{"compound": "Ga1 Si1 W6(001) slab", "space_group": "Pmma", "method": "DFT-r2SCAN", "adsorption energy of whole H2O in r2SCAN [eV]": -0.38}